Calculated properties

Crystal, Case, Functional, Ionization energy [eV]
Bi2SeTe2, "sheet, two layers, parallel, Te over Bi", PBE+D3(BJ), 5.1